1. HgH$_2$SCl$_2$ (space group Cmc2$_1$): r²SCAN+rVV10 energy above the convex hull 28 meV atom⁻¹, cohesive energy E$_c$ 2.36 eV/atom, mass per unit volume 4.50 g/cm^3, heat of formation with spin-orbit effects included -0.502 eV/atom
2. ScIn2CrS6 (space group R3): r2SCAN meta-GGA energy above the convex hull 54 meV atom⁻¹, cohesive energy E$_c$ 4.15 eV/atom, mass per unit volume 4.19 g/cm^3
3. ErMo(CN)8·4H2O (space group #129): r²SCAN+rVV10 (remark: 4f levels left out) energy above the convex hull 380 meV atom⁻¹, mass per unit volume 2.18 g/cm^3, total magnetization excluding 4f moments 0.00 μB per formula unit
4. MgZn$_2$WN$_4$ (space group I$\bar{4}$2m): r2SCAN meta-GGA energy above the convex hull 10 meV atom⁻¹, cohesive energy E$_c$ 4.60 eV/atom, mass per unit volume 6.63 g/cm^3, heat of formation with spin-orbit effects included -0.622 eV/atom
5. LiCeZrN$_3$ (space group P2$_1$/m): r2SCAN meta-GGA energy above the convex hull 68 meV atom⁻¹, cohesive energy E$_c$ 5.75 eV/atom, mass per unit volume 5.59 g/cm^3
6. RbCuSbCl$_6$ (space group P1): r²SCAN+U+rVV10 energy above the convex hull 54 meV atom⁻¹, mass per unit volume 3.37 g/cm^3, heat of formation with spin-orbit effects included -1.170 eV/atom
7. Fr$_3$Hg$_2$F$_9$ (space group P$\bar{3}$m1): r2SCAN meta-GGA energy above the convex hull 32 meV atom⁻¹, mass per unit volume 6.93 g/cm^3, heat of formation with spin-orbit effects included -2.025 eV/atom
8. K3TbSi3O8(OH)2 (space group #62): r2SCAN meta-GGA (remark: 4f levels left out) energy above the convex hull 0.0 meV atom⁻¹, mass per unit volume 3.30 g/cm^3
9. Fr2Al2Sb2O7 (space group P-3m1): r2SCAN meta-GGA energy above the convex hull 0.0 meV atom⁻¹, mass per unit volume 5.34 g/cm^3, heat of formation with spin-orbit effects included -2.285 eV/atom
10. Mn$_2$GeTe$_2$F$_2$ (space group P$\bar{4}$m2): r2SCAN meta-GGA energy above the convex hull 260 meV atom⁻¹, cohesive energy E$_c$ 3.55 eV/atom, mass per unit volume 5.58 g/cm^3, heat of formation with spin-orbit effects included -1.168 eV/atom
11. KPb$_2$CrBr$_8$ (space group P2/m): r²SCAN+U+rVV10 energy above the convex hull 96 meV atom⁻¹, mass per unit volume 4.80 g/cm^3, heat of formation with spin-orbit effects included -1.061 eV/atom
12. BaLa$_2$WO$_7$ (space group P2$_1$/c): r2SCAN meta-GGA energy above the convex hull 0.0 meV atom⁻¹, cohesive energy E$_c$ 6.71 eV/atom, mass per unit volume 7.30 g/cm^3, heat of formation with spin-orbit effects included -3.276 eV/atom
13. FrK$_2$TaTe$_4$ (space group I$\bar{4}$2m): r²SCAN+rVV10 energy above the convex hull 15 meV atom⁻¹, mass per unit volume 4.94 g/cm^3, heat of formation with spin-orbit effects included -0.920 eV/atom
14. MgSnTeO$_6$ (space group P$\bar{3}$1c): r2SCAN meta-GGA energy above the convex hull 57 meV atom⁻¹, cohesive energy E$_c$ 4.47 eV/atom, mass per unit volume 6.13 g/cm^3, heat of formation with spin-orbit effects included -1.759 eV/atom
15. CuCrO3 (space group P-1): r²SCAN+U energy above the convex hull 85 meV atom⁻¹, mass per unit volume 5.39 g/cm^3
16. LiYbF4 (space group I41/a): r2SCAN meta-GGA energy above the convex hull 0.0 meV atom⁻¹, cohesive energy E$_c$ 5.02 eV/atom, mass per unit volume 6.15 g/cm^3, heat of formation with spin-orbit effects included -3.856 eV/atom; vs expt.: density 6.09 g/cm³ (single crystal)
17. K2MnCr2S6 (space group C2/m): r2SCAN meta-GGA energy above the convex hull 3 meV atom⁻¹, cohesive energy E$_c$ 3.86 eV/atom, mass per unit volume 3.01 g/cm^3
18. TlSnCl$_3$ (space group R$\bar{3}$): r²SCAN+rVV10 energy above the convex hull 34 meV atom⁻¹, cohesive energy E$_c$ 3.15 eV/atom, mass per unit volume 4.56 g/cm^3, heat of formation with spin-orbit effects included -1.160 eV/atom
19. NaBaB$_9$O$_{15}$ (space group R3c): r2SCAN meta-GGA energy above the convex hull 0.0 meV atom⁻¹, cohesive energy E$_c$ 6.60 eV/atom, mass per unit volume 2.66 g/cm^3
20. PbTi3O7 (space group P21/m): r2SCAN meta-GGA energy above the convex hull 0.0 meV atom⁻¹, cohesive energy E$_c$ 6.32 eV/atom, mass per unit volume 5.74 g/cm^3, heat of formation with spin-orbit effects included -2.949 eV/atom; vs expt.: density 5790 kg/m³ (monoclinic)
21. Mg3MnBr8 (space group R-3m): r²SCAN+U+rVV10 energy above the convex hull 1 meV atom⁻¹, mass per unit volume 3.98 g/cm^3
22. C$_{18}$H$_{22}$N$_2$O$_6$ (space group C2): r²SCAN+rVV10 energy above the convex hull 208 meV atom⁻¹, cohesive energy E$_c$ 4.80 eV/atom, mass per unit volume 1.39 g/cm^3
23. Cs2Pu3O6 (space group C2/m): r²SCAN+U energy above the convex hull 17 meV atom⁻¹, mass per unit volume 7.74 g/cm^3
24. Cu2Pd3O8 (space group C2/m): r2SCAN meta-GGA energy above the convex hull 45 meV atom⁻¹, cohesive energy E$_c$ 3.81 eV/atom, mass per unit volume 6.65 g/cm^3
25. K3SmGa3B12S12I (space group P6322): r2SCAN meta-GGA (remark: 4f levels left out) energy above the convex hull 0.0 meV atom⁻¹, mass per unit volume 2.75 g/cm^3, heat of formation with spin-orbit effects included -0.934 eV/atom
26. Tl2TiI4Br2 (space group C2/m): r²SCAN+rVV10 energy above the convex hull 7 meV atom⁻¹, cohesive energy E$_c$ 2.98 eV/atom, mass per unit volume 6.02 g/cm^3, heat of formation with spin-orbit effects included -0.890 eV/atom
27. Sr$_3$HoRhO$_6$ (space group R$\bar{3}$c): r2SCAN meta-GGA (remark: 4f levels left out) energy above the convex hull 0.0 meV atom⁻¹, mass per unit volume 6.69 g/cm^3
28. NaAcBe$_2$H$_8$ (space group P$\bar{3}$): r2SCAN meta-GGA energy above the convex hull 15 meV atom⁻¹, cohesive energy E$_c$ 2.95 eV/atom, mass per unit volume 3.27 g/cm^3, heat of formation with spin-orbit effects included -0.373 eV/atom
29. Ba$_4$TiIr$_2$O$_{10}$ (space group Cmc2$_1$): r2SCAN meta-GGA energy above the convex hull 0.0 meV atom⁻¹, cohesive energy E$_c$ 5.72 eV/atom, mass per unit volume 7.49 g/cm^3, heat of formation with spin-orbit effects included -2.470 eV/atom
30. C$_{12}$H$_{14}$O$_6$ (space group C222$_1$): r²SCAN+rVV10 energy above the convex hull 196 meV atom⁻¹, cohesive energy E$_c$ 4.87 eV/atom, mass per unit volume 1.51 g/cm^3
31. B-type Sc2O3 (space group C2/m): r2SCAN meta-GGA energy above the convex hull 66 meV atom⁻¹, cohesive energy E$_c$ 7.11 eV/atom, mass per unit volume 4.14 g/cm^3; vs expt.: density 4.163 g/cm³ (monoclinic); Sc2O3 (Ia-3): cohesive energy 7.07 eV per atom (heats of formation)
32. VO(AsO$_4$) (space group Pnma): r2SCAN meta-GGA energy above the convex hull 0.0 meV atom⁻¹, cohesive energy E$_c$ 4.97 eV/atom, mass per unit volume 3.77 g/cm^3